DFT results

## FeGe3SeSTe2 in Pm
PET-OMat-S (machine-learned potential) results
remark: not the ground state
unit cell volume (Z = 1): 203.0 Å³

## Ti3AlB4 in Pmmm, orthorhombic
r2SCAN meta-GGA results
unit cell volume: 82.00 Å³
number of atoms in the cell: 8

## Al3As3Si3Se2S in P31m, trigonal
rev-vdW-DF2 results
unit cell volume (12 atoms): 285.4 Å³

## Ca2Zn3Ge in Pmc21, orthorhombic
PET-OMAD-S (machine-learned potential) results
unit cell volume: 239.1 Å³
number of formula units Z: 2